Simulation summary

LaCuSe$_{2}$ (P2/m)
functional: r2SCAN+rVV10
mean energy of the filled selenium 4p states measured from the valence band edge: -2.63 eV

Cs$_{2}$SnSb$_{2}$ (Ibam)
functional: r2SCAN+rVV10
mean energy of the filled antimony 5s states measured from the valence band edge: -8.40 eV
n(Sb 5p) per atom summed over filled states: 4.0
mean energy of the filled antimony 5p states measured from the valence band edge: -1.47 eV

ordered CuIn$_{0.5}$Ga$_{0.5}$S$_{2}$ (I-42m)
functional: DFT (r2SCAN)
mean energy of the filled gallium 4s states measured from the valence band edge: -8.62 eV
n(Ga 4p) per atom summed over filled states: 1.7
n(S 3p) per atom summed over filled states: 4.7
mean energy of the filled sulfur 3p states measured from the valence band edge: -4.23 eV

Cs2CeSnS4 (P2/m)
functional: r2SCAN+rVV10
mean energy of the filled tin 5s states measured from the valence band edge: -5.05 eV
n(Sn 5p) per atom summed over filled states: 1.6
n(S 3p) per atom summed over filled states: 4.8
mean energy of the filled sulfur 3p states measured from the valence band edge: -2.39 eV

KPuBr5 (C2/c)
functional: r2SCAN+U
mean energy of the filled bromine 4p states measured from the valence band edge: -1.28 eV

K2Li2USe4 (C2/m)
functional: r2SCAN+rVV10
mean energy of the filled selenium 4p states measured from the valence band edge: -2.56 eV

K$_{2}$Sn$_{3}$Cl$_{8}$ (C2/m)
functional: r2SCAN+rVV10
mean energy of the filled chlorine 3p states measured from the valence band edge: -2.47 eV

AcH$_{2}$Br (P-3m1)
functional: r2SCAN+rVV10
mean energy of the filled bromine 4p states measured from the valence band edge: -2.08 eV

Cs$_{2}$LiNpCl$_{6}$ (Fm-3m)
functional: r2SCAN+U
mean energy of the filled chlorine 3p states measured from the valence band edge: -3.19 eV

CsTmCdTe3 (Cmcm)
functional: r2SCAN+rVV10
mean energy of the filled tellurium 5s states measured from the valence band edge: -10.56 eV
n(Te 5p) per atom summed over filled states: 4.9
mean energy of the filled tellurium 5p states measured from the valence band edge: -1.90 eV

NpHBr$_{2}$ (P6$_{3}$/mmc)
functional: r2SCAN+rVV10
mean energy of the filled bromine 4p states measured from the valence band edge: -3.81 eV

BaCeCuSe$_{3}$ (Cmcm)
functional: r2SCAN+rVV10
mean energy of the filled copper 3d states measured from the valence band edge: -2.58 eV
n(Se 4p) per atom summed over filled states: 4.9
mean energy of the filled selenium 4p states measured from the valence band edge: -3.31 eV

CsZn2ScBr8 (R-3)
functional: r2SCAN+rVV10
mean energy of the filled bromine 4p states measured from the valence band edge: -1.85 eV

Cs2CdNp2S6 (C2/m)
functional: r2SCAN+rVV10
mean energy of the filled neptunium 5f states measured from the valence band edge: -0.71 eV
n(S 3p) per atom summed over filled states: 4.7
mean energy of the filled sulfur 3p states measured from the valence band edge: -1.95 eV

SnAtBr (Pnma)
functional: r2SCAN+rVV10
mean energy of the filled bromine 4p states measured from the valence band edge: -2.57 eV

HgInTeI (P3m1)
functional: r2SCAN+rVV10
mean energy of the filled tellurium 5s states measured from the valence band edge: -10.93 eV
n(Te 5p) per atom summed over filled states: 4.3
mean energy of the filled tellurium 5p states measured from the valence band edge: -2.41 eV
n(I 5p) per atom summed over filled states: 5.5
mean energy of the filled iodine 5p states measured from the valence band edge: -2.33 eV